DFT results

PBEsol predicts that Al3CuCo4 (space group P4mm, tetragonal) has a mean atomic volume of 11.8 Å^3/atom. r2SCAN+rVV10 gives C3H5NO2SZn (space group P212121) an electron DOS effective mass of 3.2 mₑ, an electron effective density of states (Nc) at 300 K of 1.4e+20 cm^-3, a ΔE to next CB of 0.00 eV, an effective hole mass of 2.4 mₑ, a hole DOS effective mass of 2.3 mₑ and a VB effective density of states at 300 K of 8.5e+19 cm^-3. r2SCAN shifted to the HSE06 gap with spin–orbit coupling predicts that PbMgS2 (space group R-3m) has a n_⊥c (λ = 589 nm) of 3.27 and a real part of the refractive index for E ∥ c at 589 nm of 3.62. r²SCAN gives Cr5V4Nb (space group P4/mmm, tetragonal) a principal component of the electric field gradient at the niobium site of -2.39 ×10²¹ V/m², an asymmetry parameter η of the Nb EFG tensor of 0.00, a magnitude of C_Q(Nb) of 18.5 MHz and a maximum niobium nuclear quadrupole resonance (NQR) frequency of 3.08 MHz. r2SCAN with spin–orbit coupling gives electrons in AgInW2O8 (space group P2/c) a thermoelectric power at 600 K and a carrier density of 1e+18 cm⁻³ of -793 μV K⁻¹, a thermoelectric power at 600 K and a carrier density of 1e+19 cm⁻³ of -594 μV K⁻¹, a thermoelectric power at 600 K and a carrier density of 1e+20 cm⁻³ of -396 μV K⁻¹ and a thermoelectric power at 600 K and a carrier density of 1e+21 cm⁻³ of -199 μV K⁻¹. r²SCAN gives Ca5Sr2Ba (space group Pbam, orthorhombic) a mean atomic volume of 49.1 Å^3/atom. SCAN predicts that indium arsenide (space group P63/mmc, hexagonal) has an electronic DOS in a window of about ±0.2 eV centered on the Fermi energy of 0.364 states/eV per atom and a mean magnitude of the group velocity on the Fermi surface of 7.385 10⁵ m/s. r²SCAN gives AlCaSiH (space group P3m1, trigonal) a principal component of the electric field gradient at the calcium site of 1.07 ×10²¹ V/m², an asymmetry parameter η of the Ca EFG tensor of 0.00, a magnitude of C_Q(Ca) of 1.06 MHz, a maximum calcium nuclear quadrupole resonance (NQR) frequency of 0.227 MHz, a principal component of the electric field gradient at the aluminum site of 2.03 ×10²¹ V/m² and an asymmetry parameter η of the Al EFG tensor of 0.00. r2SCAN with spin–orbit coupling gives MnCaK2Cl6 (space group R-3, rhombohedral) a magnetic anisotropy constant K of -0.017 MJ/m³ and a magnetic anisotropy energy (MAE) of -0.028 meV per magnetic atom. r2SCAN with HSE06 band edges gives a N-for-O substitution in HfSrSi3O9 (space group P-6c2, hexagonal) (site 6k at 0.42 0.29 0.25) (remark: further charges may be stable) a (−/0) CTL above the VBM of 2.69 eV and a (−/0) CTL below the CBM of 3.86 eV. r²SCAN predicts that Fe3Ru (space group Pmmn) has a mean atoms-in-molecules (AIM) charge on Fe of 0.22 e and a mean atoms-in-molecules (AIM) charge on Ru of -0.67 e. r²SCAN gives Ca4BiPO (space group I4mm) an electron effective mass m* of 0.32 mₑ. HSE06 predicts that Ta3O7F (space group Cmmm, orthorhombic) has a theoretical bandgap of 2.96 eV. MACE-MPA-0 (machine-learned potential) gives SrGe4O9 (space group C2, monoclinic) (remark: without LO-TO splitting) a highest Γ-point phonon frequency of 816 1/cm. r²SCAN predicts that Bi2Pt3Sb (space group Cmcm, orthorhombic) has a hyperbolic bandwidth of 0.00 eV and an average interband contribution to Im(ε) in the 800–2500 nm range of 52. r2SCAN+rVV10 gives AuSbTe (space group P212121, orthorhombic) a modulus of elasticity in shear of 19 GPa and a Young's modulus (Y) of 47 GPa. r²SCAN predicts that NiNb4Si (space group P4/mcc, tetragonal) has a SC gap of 0.60 meV, a superconducting gap spread of 34 %, a London penetration depth λ_L of 91 nm, a ξ of 48 nm, an electronic heat capacity coefficient renormalised by electron-phonon coupling of 21 mJ/(K² mol of formula units) and an electronic density of states N(E_F) for both spin directions of 0.93 per eV per atom. When Rh2As (Fm-3m) is measured, a = 5.675 Å (α, anti-CaF2 type (C1)). r²SCAN predicts that Rh2As (space group Fm-3m, cubic) has a cell parameter a of 5.691 Å, a D_calc of 10.12 g/cc and an average nearest-neighbour interatomic distance of 2.464 Å. r2SCAN+rVV10 gives KGd2CuSe4 (space group Cmcm) a heat capacity per unit mass at constant volume and 298 K of 0.263 kJ/(kg K). r2SCAN+rVV10 predicts that P-4m2 HgCdTe2(100) [zincblende (110)] on R3m BaTiO3(11-20) has a work of separation of 0.49 J/m², a shortest interatomic distance across the interface of 2.29 Å and an interface dipole barrier of 0.82 eV. HSE06, corrected for spin-orbit coupling predicts that tetragonal AuCsI3 perovskite has a formation energy of -0.79 eV/atom. r2SCAN+U predicts that CaCrB3O7 (space group Cmme) (at 300 K) has a lattice thermal conductivity along the a axis of 9.1 W m-1 K-1, a phonon thermal conductivity along b of 9.6 W m-1 K-1 and a κ_lat (c axis) of 12 W m-1 K-1. PBEsol, with the gap widened to HSE06's predicts that AlInO3 (space group P63/mmc, hexagonal) has an ion-clamped dielectric constant (E_g increased to the HSE06 value) of 3.5 and a static dielectric constant with the band gap corrected to the HSE06 value of 10.0. r²SCAN predicts that Ga2Rh5Ge (space group Pbam, orthorhombic) has a hyperbolic bandwidth of 0.00 eV and an average interband contribution to Im(ε) in the 800–2500 nm range of 47.